Computed values

- LiAg₃ (space group I4/mmm), spin-orbit: if heavy: phonons alone in r²SCAN, at 300 K ρph(300 K) from r2SCAN with any SOC correction 3.75 μΩ cm, electron MFP at 300 K (r²SCAN, incl. SOC correction if any) 27.9 nm